Simulation summary

r²SCAN+rVV10 predicts that SnKAs (P63mc) has a cell volume of 186.0 Å³ and a number of atoms in the cell of 6.
r²SCAN+rVV10 predicts that TbSbTe (P4/nmm) has a volume of the conventional unit cell (6 atoms) of 168.1 Å³.
HSE06+D3 gives Y2CoSnO6 (P21/c) a unit cell volume of 233.8 Å³ and a number of formula units Z of 2.
r2SCAN gives CuKTe (P63/mmc) a cell volume (Z = 2) of 171.4 Å³.
AM05 gives B4P2AsSb (Amm2) a volume of the unit cell of 215.8 Å³ and a number of formula units Z of 2.
HSE06 gives indium nitride (P42/mnm) a volume of the conventional unit cell of 129.6 Å³ and a number of formula units Z of 4.
r2SCAN predicts that Sc4SbTe4 (C2/m) has a unit cell volume of 504.3 Å³ and a number of formula units Z of 2.
optB86b-vdW gives TlNi2Fe2 (R-3m) a conventional cell volume (hexagonal axes) of 199.3 Å³ and a number of formula units Z of 3.
r²SCAN+SOC predicts that TaVGe (Fmmm) has a unit cell volume (Z = 8) of 373.5 Å³.
WC gives Ba2TeCl2 (P-3m1) a unit cell volume (5 atoms) of 179.5 Å³ and a volume per atom of 35.89 Å³.
MACE-MPA-0 (machine-learned potential) predicts that Ga4Fe (Im-3m) has a unit-cell volume (Z = 2) of 167.0 Å³ and a volume per atom of 16.70 Å³.
LDA gives BaAsO3 (Fm-3m) a volume of the conventional unit cell of 504.4 Å³, a number of formula units Z of 8 and a volume per atom of 12.61 Å³.